Simulation summary

We ran r2SCAN+rVV10 on K$_{2}$MnS$_{2}$ (Ibam, No. 72) and found that its calculated band gap is 2.84 eV. We ran r²SCAN on LiHo$_{3}$Ge$_{2}$O$_{8}$F$_{2}$ (C2/c, No. 15) (at a temperature of 600 K) and found that its lattice thermal conductivity within one 100 nm grain (a) is 1.4 W/(m K), its lattice thermal conductivity within one 100 nm grain (b) is 1.4 W/(m K) and its lattice thermal conductivity within one 100 nm grain (c) is 1.5 W/(m K). We ran HSE on W$_{2}$Pb$_{2}$S$_{5}$Se$_{3}$ (P3m1, No. 156) (same cell size and shape as W$_{2}$Sn$_{2}$S$_{5}$Se$_{3}$) (remark: doubtful: a control may not isolate what it is meant to, or may not be quite as described) and found that its density of states within about 0.4 eV of the Fermi level is 0.363 states/eV per atom. We ran r2SCAN+U on Lu$_{2}$MnTiO$_{6}$ (P2$_{1}$/c, No. 14) and found that its largest atomic moment is 4.15 μB, its magnetisation is 0.00 T and its lead of parallel spins over the best other order is -2 meV per magnetic atom. We ran r²SCAN on ZrMoN (P4/nmm, No. 129) and found that its superconducting gap is 0.24 meV, its gap spread is 75 %, its London penetration depth is 48 nm, its coherence length is 330 nm, its Sommerfeld coefficient with phonon enhancement is 4.4 mJ/(K² mol of formula units) and its states of both spins at Fermi level is 0.42 per eV per atom. We ran HSE on LiSn$_{2}$O$_{3}$(OH)$_{3}$ (Cm, No. 8) and found that its calculated least direct gap is 4.89 eV. When MgPt$_{2}$Ag (I4/mmm, No. 139) is calculated with r²SCAN, the states at Fermi level with spin-orbit coupling is 0.35 per eV per atom. When NbPt$_{2}$Se$_{3}$ (P2$_{1}$/m, No. 11) is calculated with r2SCAN+rVV10, the plasma frequency is 2.37 eV, the rms Fermi velocity is 3.49 ×10⁵ m/s, the resistivity times mean free path is 31.9 ×10⁻¹⁶ Ω m², the lowest plasma frequency is 1.13 eV, the highest plasma frequency is 3.23 eV and the resistivity times mean free path along best axis is 18.0 ×10⁻¹⁶ Ω m². When P in an interstitial position in zinc blende GeSi (F$\bar{4}$3m, No. 216) is calculated with r2SCAN with HSE06 band edges, the emission width at 300 K (hole capture at charge -1) is 0.19 eV. We ran r2SCAN+rVV10 shifted to the HSE06 gap on C$_{14}$H$_{14}$CuN$_{4}$O$_{8}$ (P$\bar{1}$, No. 2) and found that its refractive index at long wavelengths is 1.70, its electronic permittivity is 2.88, its refractive index at 589 nm is 1.72, its birefringence at long wavelengths is 0.214, its birefringence at 589 nm is 0.222 and its Abbe number is 42. We ran r2SCAN+U on GaTiV$_{2}$O$_{6}$ (R3, No. 146) and found that its elastic constant (C11) is 322 GPa, its elastic constant (C12) is 162 GPa, its elastic constant (C13) is 148 GPa, its elastic constant (C33) is 312 GPa, its elastic constant (C44) is 69.2 GPa and its elastic constant (C14) is 11.0 GPa. When half-Heusler ZrIrSb (at a temperature of 600 K) is calculated with r²SCAN, the frequency below which heat is carried (50%) is 77 cm-1 and the frequency below which heat is carried (90%) is 152 cm-1. When the 119Sn Mössbauer spectrum of Ag$_{3}$SnBr$_{2}$F$_{6}$ (C2/m, No. 12) is calculated with r²SCAN, the isomer shift against CaSnO3 or SnO2 (Sn) is -0.20 mm/s, the quadrupole splitting (Sn) is -0.37 mm/s, the field gradient Vzz (Sn) is 4.16 ×10²¹ V/m² and the field gradient's asymmetry (Sn) is 0.61. When Cr$_{2}$NiB$_{2}$ (Immm, No. 71) (at a temperature of 600 K) is calculated with r²SCAN, the lattice thermal conductivity within one 100 nm grain (a) is 10 W/(m K), the lattice thermal conductivity within one 100 nm grain (b) is 10 W/(m K) and the lattice thermal conductivity within one 100 nm grain (c) is 9.3 W/(m K). We ran RPA+ on HSE06's orbitals on vacancy-mediated Sn diffusion on the Zr sublattice in ZrO$_{2}$ (monoclinic, q=-4) (remark: this method missed its lab check) and found that its migration barrier (along [0 0 1]) is 2.36 eV. When Nb$_{6}$VRu$_{5}$ (Cmmm, No. 65) is calculated with r²SCAN, the interband ε2 (3 eV) is 26 and the interband ε2 (5 eV) is 19. We ran r²SCAN on BaMgGeO4 (P63) and found that its shear modulus is 32 GPa and its Young's modulus is 82 GPa. We ran r2SCAN+rVV10 on the (001) surface of C6H8CdN10O4 (C2/c) (ending in H over H, C, half a plane of N, O, CNH, C, 2 N and H) and found that its surface energy is 0.22 J/m2. When NaLa(SO$_{4}$)$_{2}$ (P$\bar{1}$, No. 2) is calculated with r²SCAN, the electrons per atom (filled shells, La 5d) is 1.1, the band centre from the valence band top (filled shells, La 5d) is -3.88 eV, the electrons per atom (filled shells, La 4f) is 0.2, the band centre from the valence band top (filled shells, La 4f) is -2.32 eV, the electrons per atom (filled shells, S 3p) is 1.2 and the band centre from the valence band top (filled shells, S 3p) is -6.08 eV. When CaLa$_{2}$Ni$_{3}$Pt$_{6}$ (R$\bar{3}$m, No. 166) is calculated with r²SCAN, the shear modulus is 58.2 GPa, the Young's modulus is 155 GPa, the Poisson ratio is 0.33, the density is 12.9 g/cm³, the hydrostatic bulk modulus is 153 GPa and the universal anisotropy index is 0.23. We ran HSE on C$_{13}$H$_{14}$Cl$_{2}$N$_{2}$Zn (P2$_{1}$/m, No. 11) and found that its calculated least direct gap is 4.90 eV and its calculated band gap with spin-orbit coupling is 4.81 eV. We ran r2SCAN+U on CsV$_{2}$WO$_{8}$ (P$\bar{3}$m1, No. 164) and found that its states at the Fermi level per eV per atom of its element (V 3d) is 0.24, its states at the Fermi level per eV per atom of its element (W 5d) is 0.48 and its states at the Fermi level per eV per atom of its element (O 2p) is 0.036. When Ba$_{4}$Fe$_{2}$S$_{4}$I$_{5}$ (I4/m, No. 87) is calculated with r2SCAN+rVV10, the calculated band gap is 1.27 eV. When ScFeSi (Pnma) is calculated with r²SCAN, the elastic constant (C44) is 99.2 GPa, the elastic constant (C55) is 73.1 GPa and the elastic constant (C66) is 113 GPa. We ran GGA-PBEsol on Zr2Sn (I4/mmm) and found that its density of states within about 0.2 eV of the Fermi level is 0.801 states/eV per atom, its mean Fermi velocity is 2.869 10⁵ m/s, its shear modulus (Hill average) is 46.81 GPa, its Young's modulus (Hill average) is 123.1 GPa, its elastic constant C11 is 149.6 GPa and its elastic constant C12 is 116.8 GPa. When YZrPd$_{4}$Al$_{2}$ (P$\bar{6}$m2, No. 187) is calculated with r²SCAN, the elastic constant (C11) is 199 GPa, the elastic constant (C12) is 115 GPa, the elastic constant (C13) is 92.3 GPa, the elastic constant (C33) is 186 GPa and the elastic constant (C44) is 40.3 GPa. We ran revTPSS on Ba$_{3}$AlO (Pm$\bar{3}$m, No. 221) and found that its density of states within about 0.2 eV of the Fermi level is 0.998 states/eV per atom. When Ta3CN2 (Cm) is calculated with r²SCAN, the mean distance from the Ta site to its 6 nearest neighbours is 2.237 Å. We ran GGA-PBEsol on a (001) film of Ag$_{4}$SnSe$_{5}$ (t ≈ 8 Å, outermost Sn atoms replaced with Pb) and found that its density of states within about 0.2 eV of the Fermi level is 0.709 states/eV per atom. When KBaFeS$_{4}$ (Pnma, No. 62) is calculated with r2SCAN+rVV10, the bulk modulus is 33 GPa. When the LaYTe$_{3}$(011) surface (Cmcm, No. 63) (Te termination above Te and Te, from the bulk band edges) is calculated with HSE, the surface electron affinity is 5.00 eV. We ran HSE on Na$_{2}$YF$_{6}$ (P$\bar{6}$2m, No. 189) and found that its calculated band gap is 0.00 eV.